Computed values

Pt(001) in contact with KBr(110); r2SCAN+rVV10 (remark: this method failed a lab check: a work of adhesion's change between two substrates); interface separation energy 0.690 J m-2; interfacial work of adhesion (bounded above by 2γ of the metal) 0.693 J m-2; Young's contact angle 136 °
Fm-3m LiF(100) on Pm-3m SrZrO3(100), fit 3; r2SCAN+rVV10; work of separation per unit area 0.655 J m-2; minimum atom–atom distance between film and substrate 1.94 angstrom; interface dipole (ID) 0.817 eV
YP(100) (Fm-3m)/InSe(0001) (P6<sub>3</sub>/mmc); r2SCAN+rVV10 (remark: this method failed a lab check: work of separation); work of separation per unit area 0.345 J m-2
Mg(0001) (P6<sub>3</sub>/mmc)/IrAs<sub>3</sub>(100) (Im-3); r2SCAN+rVV10 (remark: this method failed a lab check: work of separation); work of separation per unit area 1.88 J m-2